Simulation summary

## tetragonal PuIn in P4/mmm
r²SCAN results
resistivity times mean free path along worst axis: 44.5 ×10⁻¹⁶ Ω m²

## trigonal Sc2Pt4GaAl in P-3m1
r²SCAN results
resistivity times mean free path along worst axis: 17.8 ×10⁻¹⁶ Ω m²

## Ba2Fe2Ge2N in C2/m
r²SCAN results
resistivity times mean free path along worst axis: 109 ×10⁻¹⁶ Ω m²

## orthorhombic LaAu3Al2 in Cmcm
r²SCAN results
resistivity times mean free path along worst axis: 27.2 ×10⁻¹⁶ Ω m²

## orthorhombic Sc2RuPdGa4 in Amm2
r²SCAN results
resistivity times mean free path along worst axis: 19.6 ×10⁻¹⁶ Ω m²

## orthorhombic La6PdAg5 in Cmmm
r²SCAN results
resistivity times mean free path along worst axis: 16.0 ×10⁻¹⁶ Ω m²

## monoclinic Ca2Rh2Tl3 in C2/m
r²SCAN results
resistivity times mean free path along worst axis: 39.3 ×10⁻¹⁶ Ω m²

## tetragonal Sr2Ta2O5N in P4/mmm
r²SCAN results
resistivity times mean free path along worst axis: 21.7 ×10⁻¹⁶ Ω m²

## ScB12C2 in Imma
r²SCAN results
resistivity times mean free path along worst axis: 75.3 ×10⁻¹⁶ Ω m²

## tetragonal Ca2Ni4IrSb3 in P-4m2
r²SCAN results
resistivity times mean free path along worst axis: 43.9 ×10⁻¹⁶ Ω m²
spin polarisation of current: 27 %

## tetragonal Co2GaGe in P4/mmm
r²SCAN results
resistivity times mean free path along worst axis: 12.6 ×10⁻¹⁶ Ω m²
spin polarisation of current: 53 %

## MgPt5Zn4 in P4/mmm
r²SCAN results
resistivity times mean free path along worst axis: 13.6 ×10⁻¹⁶ Ω m²

## trigonal Nb7S8 in P3m1
r²SCAN results
resistivity times mean free path along worst axis: 45.0 ×10⁻¹⁶ Ω m²

## tetragonal NbRh2Pt in P4/mmm
r²SCAN results
resistivity times mean free path along worst axis: 10.9 ×10⁻¹⁶ Ω m²

## hexagonal LaRh2In in P63/mmc
r²SCAN results
resistivity times mean free path along worst axis: 19.4 ×10⁻¹⁶ Ω m²

## hexagonal MgHfIn in P63/mmc
r²SCAN results
resistivity times mean free path along worst axis: 51.1 ×10⁻¹⁶ Ω m²